[PBEsol+DMFT] IrCo4 (I4/m), (110) slab, slab thickness = 7.9 Å: electronic heat capacity coefficient γ = 98.90 mJ/(mol K²)
[PBEsol+DMFT] CoNi5 (P-6m2): electronic heat capacity coefficient γ = 111.54 mJ/(mol K²)
[PBEsol+DMFT] Hf3ZrTi4Mn4Ru4 (P-43m): electronic heat capacity coefficient γ = 49.94 mJ/(mol K²)
[PBEsol+DMFT] Ni3Au4 (I4/mmm): electronic heat capacity coefficient γ = 34.846 mJ/(mol K²)
[PBEsol+DMFT] VAl2Fe (I-4m2): electronic heat capacity coefficient γ = 20.244 mJ/(mol K²)
[PBEsol+DMFT] titanium phosphide (TiP) (Fm-3m), at the lattice parameters of ScP: electronic heat capacity coefficient γ = 5.550 mJ/(mol K²)
[PBEsol+DMFT] Rh3Ni4 (C2/m): electronic heat capacity coefficient γ = 44.366 mJ/(mol K²)
[PBEsol+DMFT] RhCoP (P4/nmm): electronic heat capacity coefficient γ = 6.387 mJ/(mol K²)
[PBEsol+DMFT] HfMoSi2C4 (P3m1), +1% isotropic strain within the (0001) plane: electronic heat capacity coefficient γ = 7.192 mJ/(mol K²)
[PBEsol+DMFT] Nb6IrPt (Pm-3): electronic heat capacity coefficient γ = 17.616 mJ/(mol K²)
[PBEsol+DMFT] CoNi2Rh3Al6 (Pm): electronic heat capacity coefficient γ = 17.95 mJ/(mol K²)
[PBEsol+DMFT] VW2CN2 (P-6m2): electronic heat capacity coefficient γ = 7.314 mJ/(mol K²)
[PBEsol+DMFT] RhPt2Al2 (C2/m): electronic heat capacity coefficient γ = 2.675 mJ/(mol K²)
[PBEsol+DMFT] Co3Ni (I4/mmm), -1% strain applied along the [110] axis: electronic heat capacity coefficient γ = 74.36 mJ/(mol K²)
[PBEsol+DMFT] Mo2SiGe3 (Amm2): electronic heat capacity coefficient γ = 1.512 mJ/(mol K²)
[PBEsol+DMFT] ZrTiZn (P4/nmm): electronic heat capacity coefficient γ = 8.883 mJ/(mol K²)